| Formula | Symmetry | Theory | Plasma energy [eV] | Root-mean-square Fermi velocity [×10⁵ m/s] | ρ·λ [×10⁻¹⁶ Ω m²] | Smallest principal plasma frequency [eV] | Largest principal plasma frequency [eV] | ρ × λ (best axis) [×10⁻¹⁶ Ω m²] |
|---|---|---|---|---|---|---|---|---|
| Rh2MgB | Pmma | DFT (r2SCAN) | 5.18 | 6.66 | 12.6 | 4.48 | 6.06 | 9.30 |